Simulation summary

We ran DFT (r2SCAN) on PuPb (space group Cmmm) and found that its DOS within ~0.4 eV of EF is 1.762 states/eV per atom, its spin polarization around the Fermi energy is 82.15 % and its maximum local spin moment is 5.548 Bohr magnetons.
When NbWS2Se2 (space group Pm) (-0.8% biaxial strain in the (001) plane) is calculated with r2SCAN+D3(BJ), the DOS within ~0.4 eV of EF is 0.353 states/eV per atom, the strain energy Es is 2.166 meV atom⁻¹ and the mean biaxial stress (tension positive) is -2.016 GPa.
We ran hybrid DFT (HSE06) on Pd5InGe (space group P4/mmm) and found that its DOS within ~0.4 eV of EF is 0.250 states/eV per atom.
We ran PBEsol+SOC on FeTe (space group P63/mmc) and found that its DOS within ~0.4 eV of EF is 1.097 states/eV per atom, its maximum local spin moment is 2.340 Bohr magnetons and its maximum absolute local orbital moment is 0.077 Bohr magnetons. In experiments on FeTe (P4/nmm), the ordered moment is 2 μB (for Fe, approximate, slightly off-stoichiometric).
We ran r2SCAN+rVV10 on Au4MnCu (space group P2/m) and found that its DOS within ~0.4 eV of EF is 0.320 states/eV per atom, its spin polarization around the Fermi energy is -15.39 % and its maximum local spin moment is 4.275 Bohr magnetons.
When Ca3Au2Zn2Sb4 (space group P-3m1) is calculated with hybrid DFT (HSE06), the DOS within ~0.4 eV of EF is 0.078 states/eV per atom.
We ran DFT-PBEsol on Mg4Pd6SnPb (space group C2/m) and found that its DOS within ~0.4 eV of EF is 0.368 states/eV per atom.
When LaWN2 (space group P4/mmm) is calculated with DFT (r2SCAN), the DOS within ~0.4 eV of EF is 0.319 states/eV per atom.
We ran r2SCAN+SOC on a neutral missing Ge atom in Sc6Ge2PS3 (space group C2/m) (36-atom host supercell) and found that its DOS within ~0.4 eV of EF is 0.305 states/eV per atom.
When Rh2PdAuNi4Ge4 (space group I4mm) is calculated with hybrid DFT (HSE06), the DOS within ~0.4 eV of EF is 0.181 states/eV per atom.
We ran DFT-PBEsol on Nb7Pt (space group R-3m) and found that its DOS within ~0.4 eV of EF is 0.805 states/eV per atom.
When C4H10N2Se4 (space group P21/c) is calculated with DFT (LDA), the DOS within ~0.4 eV of EF is 0.121 states/eV per atom.
When Li on the Pd site in Ca2PtPd (space group Fm-3m) (1/8 substitution) is calculated with DFT-PBEsol, the DOS within ~0.4 eV of EF is 0.292 states/eV per atom.
We ran DFT-PBEsol on Pb substituting for Bi in Ba5Sn2Bi (space group Fmmm) (1 in 4) and found that its DOS within ~0.4 eV of EF is 0.583 states/eV per atom.
When HfSnPt2Se8 (space group C2/m) is calculated with MS1, the DOS within ~0.4 eV of EF is 0.186 states/eV per atom.
When Nb2SiC (space group P63/mmc) is calculated with DFT (r2SCAN), the DOS within ~0.4 eV of EF is 0.345 states/eV per atom.